Computed values

Q: What does r²SCAN give for Ga on Hf's site next to La on Zr's site in HfZrO4 (space group Pc) (an ordered alloy) (remark: the host may rearrange around Ga_Hf–La_Zr(0))?
A: The metastable acceptor level (-1/0) above E$_{v}$ is 0.75 eV.